Computed values

C10H10BrClN2OS (P-1) was studied in r²SCAN+rVV10, where its distance to the next valence band equals 0.17 eV.

Ca3In2Sb4 (Pnnm) was studied in r²SCAN+rVV10, where its distance to the next valence band equals 0.05 eV.